Computed values

| Compound | Symmetry | Case | Method | Result | expt. |
|---|---|---|---|---|---|
| BeTe | R-3m | - | AFQMC | E_coh per atom 3.363 eV/atom | BeTe (F-43m): cohesive energy 661 kJ/mol (heats of formation) |
| trigonal SiO2(10-10)/c-BN(110) heterointerface | - | - | r²SCAN+rVV10 with HSE06 band edges | valence band offset (SiO2 relative to BN) -2.16 eV; conduction band offset (SiO2 relative to BN) -0.0836 eV | - |
| cubic BAs(111)B/rhombohedral Th3N4(0001) heterointerface | - | - | r²SCAN+rVV10 with HSE06 band edges | valence band offset (BAs relative to Th3N4) 1.92 eV; conduction band offset (BAs relative to Th3N4) 1.44 eV | - |
| BaSrMgRh | R3m | - | r²SCAN+rVV10 | site-projected magnetic moment of Ba 0.04 μ_B; site-projected magnetic moment of Sr 0.03 μ_B; site-projected magnetic moment of Rh 0.05 μ_B | - |
| LaMg8Al4 | I4/mmm | - | DFT (r2SCAN) | Al–Al nearest-neighbor distance 2.86 Å; distance between the nearest magnesium and aluminum atoms 2.87 Å; Mg–Mg nearest-neighbor distance 2.95 Å; distance between the nearest lanthanum and magnesium atoms 3.47 Å | - |
| Ba2MgSe4 | C222 | - | r²SCAN+rVV10 | average volume per atom 29.9 Å3/atom | - |
| trigonal SiO2(01-11)/tetragonal AgTaF6(102) junction | - | - | r²SCAN+rVV10 | shortest interatomic distance across the interface 1.58 Å | - |
| TaAlB4 | Immm | - | DFT (r2SCAN) | bulk modulus B0 251 GPa | - |
| Sc3PdIn3Ge2 | P-62m | - | DFT (r2SCAN) | elastic constant C11 126 GPa; elastic constant C12 85.8 GPa; elastic constant C13 64.0 GPa; elastic constant C33 144 GPa; elastic constant C44 58.8 GPa | - |
| (001)-oriented Y2Ti2O5Te2 surface | I4/mmm | Te termination above Y | r²SCAN+rVV10 | workfunction 5.67 eV | - |
| Mg8RhAu2 | C2/m | - | DFT (r2SCAN) | elastic constant C44 38.4 GPa; elastic constant C55 15.6 GPa; elastic constant C66 30.3 GPa; elastic constant C15 -5.9 GPa; elastic constant C25 -0.2 GPa; elastic constant C35 6.0 GPa | - |
| As2S3 | R-3m | temperature: 600, bands: hse06, doping: 21 | Boltzmann transport with scattering in proportion to the density of states (r²SCAN's bands fitted to HSE06's, with spin-orbit coupling) | S (n-type, 10²¹ cm⁻³, 600 K, 1/τ ∝ DOS) -21 μV/K; thermopower at 600 K for hole doping of 10²¹ cm⁻³ in the DOS scattering model 92 μV/K | - |